Calculated properties

With r2SCAN + spin-orbit coupling, we obtain for positive charge carriers (holes) in LaTe$_{3}$ [Cmcm, #63] (remark: The undoped crystal's own electrons and holes change the coefficient by 10 μV/K or more up to 10²¹ per cm³ at 300 K, up to 10²¹ at 600 K and up to 10²¹ at 900 K, and the second set's often at heavier doping and lower temperature too. Those values, of which some even have their sign reversed, hang on the overlap, and on giving electrons and holes the same relaxation time. r2SCAN can close a real gap. HSE06 gives these bands no gap) a thermoelectric power at 600 K and a carrier density of 1e+18 cm⁻³ of -4 μV/K.
Calculations on a neutral Al monovacancy in ScAuAl [P$\bar{6}$2c, #190] (36-atom supercell, referenced to the pure elements) with hybrid DFT (HSE06) (remark: doubtful: it includes the strain energy of another functional's geometry) yield a ΔE$_{f}$ of 2.12 eV.
Calculations on CdInBiTe [R3m, #160] with hybrid DFT (HSE06) (remark: doubtful: it includes the strain energy of another functional's geometry) yield a formation energy from the elements of -0.31 eV/atom.
With hybrid DFT (HSE06), we obtain for K$_{3}$Ag$_{3}$Bi$_{2}$ [R$\bar{3}$m, #166] a calculated smallest valence-to-conduction band separation at the same k-point of 1.49 eV, a calculated band gap with SOC of 1.11 eV and a calculated E$_{g}$^dir (with SOC) of 1.11 eV.
With r2SCAN+rVV10, we obtain for K$_{3}$U$_{3}$VSe$_{8}$ [R$\bar{3}$m, #166] a μ$_{0M}$ of 0.26 T and a spin polarisation at the Fermi level of 100 %.
With r2SCAN with HSE06 band edges, we obtain for a N atom occupying an O lattice site in Lu$_{3}$B$_{5}$O$_{12}$ [Pmna, #53] (4g (0.25, 0.66, 0.25)) (remark: further charges may be stable) an emission FWHM at 300 K for electron capture in charge state 0 of 0.79 eV.
With r2SCAN + spin-orbit coupling, we obtain for Mn2NiSi [I-4m2] a spin magnetization of 0.08 T.
With PET-MAD-S 1.6 (machine-learned potential), we obtain for MgCd$_{2}$Be$_{2}$Te$_{5}$ [I$\bar{4}$m2, #119] a stiffness matrix element C44 of 24.41 GPa, a VRH Poisson's ratio of 0.299, a v$_{L}$ (polycrystal) of 3.741 km/s, a S-wave velocity of the polycrystalline material of 2.002 km/s and a Debye temperature derived from elastic moduli of 215.6 K.
Calculations on Ca$_{2}$Si [P6$_{3}$/mmc, #194] with DFT (r2SCAN) yield a ⟨q$_{Bader}$⟩(Ca) of 1.28 e and a ⟨q$_{Bader}$⟩(Si) of -2.55 e.
With DFT (r2SCAN), we obtain for Sr$_{3}$ScZn$_{4}$ [P4/mmm, #123] an unscreened plasma energy of the conduction electrons of 3.72 eV, a lowest of the three principal unscreened plasma energies of 1.84 eV, an energy of the lowest-lying plasmon of 11.01 eV, a localized surface plasmon resonance quality factor −ε$_{1}$/ε$_{2}$ at 633 nm of 0.42, a solar absorptivity of the opaque material of 36 % and a fraction of daylight transmitted by a 10-nm-thick film of 38 %.
Experiment gives CaZrO3 (perovskite type, Pnma) a density of 4.621 g/cm³ (X-ray cell volume). With DFT (r2SCAN), we obtain for CaZrO$_{3}$ [P4/mbm, #127] an energy above the hull (EAH) of 80 meV/atom, a cohesive energy of 6.77 eV/atom and a calculated density of 4.51 g/cc.
Calculations on Mg$_{3}$TiN$_{3}$ [P6$_{3}$/mmc, #194] with DFT (r2SCAN) yield a G-modulus of 79 GPa and a Young's modulus of 201 GPa.
Calculations on SrIr$_{2}$O$_{6}$(10$\bar{1}$1) [P$\bar{3}$1m, #162] (top layer 2 O, then Ir) with DFT (r2SCAN) yield a direction-averaged surface stress (tensile positive) of 0.7 N/m.
With DFT (r2SCAN), we obtain for the (-112) surface of NiSi3P2 [P1] (ending in SiP over P) a work function φ of 5.33 eV.
Calculations on olivine-type Mg$_{2}$SiS$_{4}$ with DFT (r2SCAN) yield a calculated E$_{g}$ of 3.46 eV.
With r2SCAN + spin-orbit coupling, we obtain for positive charge carriers (holes) in ZnGa$_{2}$GeN$_{4}$ [I$\bar{4}$2m, #121] a thermoelectric power at 900 K and a carrier density of 1e+18 cm⁻³ of 783 μV/K, a thermoelectric power at 900 K and a carrier density of 1e+19 cm⁻³ of 585 μV/K, a thermoelectric power at 900 K and a carrier density of 1e+20 cm⁻³ of 388 μV/K and a thermoelectric power at 900 K and a carrier density of 1e+21 cm⁻³ of 202 μV/K.
Calculations on Cd$_{2}$HgS$_{2}$Se [P1, #1] with DFT-PBEsol yield a lowest optical phonon frequency at Γ (imaginary shown as negative) of 29.35 cm⁻¹.
With DFT (r2SCAN), we obtain for NiIrGe$_{2}$ [P2$_{1}$/m, #11] an imaginary dielectric function ε$_{2}$ (interband only) at 0.5 eV of 54, an imaginary dielectric function ε$_{2}$ (interband only) at 0.75 eV of 39, an imaginary dielectric function ε$_{2}$ (interband only) at 1 eV of 31, an imaginary dielectric function ε$_{2}$ (interband only) at 1.25 eV of 26, an imaginary dielectric function ε$_{2}$ (interband only) at 1.5 eV of 19 and an imaginary dielectric function ε$_{2}$ (interband only) at 2 eV of 18.
Calculations on ZrSnSe$_{4}$ [P$\bar{3}$m1, #164] (temperature: 300) with r2SCAN+rVV10 yield a c-axis lattice thermal conductivity at 300 K from the Boltzmann transport equation with r2SCAN of 1.29 W m⁻¹ K⁻¹ and an isotope effect P = κ$_{pure}$/κ$_{nat}$ − 1 on the lattice thermal conductivity at 300 K in vdW-corrected r2SCAN of 1.93 %.
With r2SCAN+rVV10, we obtain for hexagonal CdS (10$\bar{1}$0) on trigonal Te (10$\bar{1}$0) a work of separation of 0.28 J m⁻², a shortest interfacial contact distance of 2.89 Å and a dipole-induced potential shift at the interface of 0.74 eV.
Calculations on conduction-band electrons in CuHg$_{2}$InS$_{4}$ [Pmn2$_{1}$, #31] with HSE06 + spin-orbit coupling yield a maximum power factor divided by relaxation time at 300 K of 1.2 ×10¹⁰ W/(m K² s), a maximum power factor divided by relaxation time at 600 K of 3.2 ×10¹⁰ W/(m K² s) and a maximum power factor divided by relaxation time at 900 K of 5.9 ×10¹⁰ W/(m K² s).
With r2SCAN+rVV10, we obtain for Cd(NH2)I [Pmma] an electric field gradient V$_{zz}$ at H of 3.58 ×10²¹ V/m², an EFG asymmetry parameter η at the H site of 0.07, a size of the H NMR quadrupolar coupling C$_{Q}$ of 0.248 MHz, a highest H NQR frequency of 0.190 MHz, an electric field gradient V$_{zz}$ at I of 5.35 ×10²¹ V/m² and an EFG asymmetry parameter η at the I site of 0.91.
With DFT (r2SCAN), we obtain for Co$_{3}$NiAlGe$_{3}$ [R3, #146] an electric field gradient V$_{zz}$ at Ge of -9.20 ×10²¹ V/m², an EFG asymmetry parameter η at the Ge site of 0.51, a size of the Ge NMR quadrupolar coupling C$_{Q}$ of 43.6 MHz and a highest Ge NQR frequency of 7.12 MHz.
Calculations on tetragonal ZrO$_{2}$ (001) on a monoclinic ZnWO$_{4}$ (110) substrate with r2SCAN+rVV10 with HSE06 band edges yield a hole barrier from ZrO$_{2}$ into ZnWO$_{4}$ of -0.503 eV and an electron barrier from ZnWO$_{4}$ into ZrO$_{2}$ of 0.841 eV.